DFT results

Task: estimate the DFT-r2SCAN result for YMg3Cu3 [P63/m].
Answer: colour CIELAB (L*) 87, colour CIELAB (a*) -1, colour CIELAB (b*) 6 and colour CIELAB (C*) 6

Task: estimate the DFT-r2SCAN result for YCu2ZnGa [Imm2].
Answer: colour CIELAB (L*) 84, colour CIELAB (a*) 3, colour CIELAB (b*) 22 and colour CIELAB (C*) 22

Q: What does DFT-r2SCAN give for CaNi2Sn [Pmma]?
A: The colour CIELAB (L*) is 78, the colour CIELAB (a*) is 4, the colour CIELAB (b*) is 4 and the colour CIELAB (C*) is 6.

Task: estimate the DFT-r2SCAN result for La2Au3ZnAl4 [P-4m2].
Answer: colour CIELAB (L*) 76, colour CIELAB (a*) -3, colour CIELAB (b*) 0.00 and colour CIELAB (C*) 3

Q: What does DFT-r2SCAN give for Co2AuZn3 [Cmmm]?
A: The colour CIELAB (L*) is 78, the colour CIELAB (a*) is 0.00, the colour CIELAB (b*) is 0.00 and the colour CIELAB (C*) is 1.

Q: What does DFT-r2SCAN give for Ba5AgAu4 [P4/mmm]?
A: The colour CIELAB (L*) is 66, the colour CIELAB (a*) is -3, the colour CIELAB (b*) is 1 and the colour CIELAB (C*) is 3.

Q: What does DFT-r2SCAN give for AgZn6Ga5 [Pmmm]?
A: The colour CIELAB (L*) is 91, the colour CIELAB (a*) is 0.00, the colour CIELAB (b*) is 0.00 and the colour CIELAB (C*) is 0.00.

Q: What does DFT-r2SCAN give for RuRh [P-6m2]?
A: The colour CIELAB (L*) is 89, the colour CIELAB (a*) is 0.00, the colour CIELAB (b*) is 1 and the colour CIELAB (C*) is 1.

Q: What does DFT-r2SCAN give for Ca4IrSn [C2/c]?
A: The colour CIELAB (L*) is 74, the colour CIELAB (a*) is -1, the colour CIELAB (b*) is 1 and the colour CIELAB (C*) is 1.

Task: estimate the DFT-r2SCAN result for Sc2Pd3Si5 [Ibam].
Answer: colour CIELAB (L*) 77, colour CIELAB (a*) 1, colour CIELAB (b*) 1 and colour CIELAB (C*) 1

Task: estimate the DFT-r2SCAN result for YMg6Zn2 [P4/mmm].
Answer: colour CIELAB (L*) 90, colour CIELAB (a*) 1, colour CIELAB (b*) -4 and colour CIELAB (C*) 4

Q: What does r2SCAN+rVV10 give for CaYTe2 [R-3m]?
A: The colour CIELAB (L*) is 43, the colour CIELAB (a*) is 2, the colour CIELAB (b*) is -15 and the colour CIELAB (C*) is 15.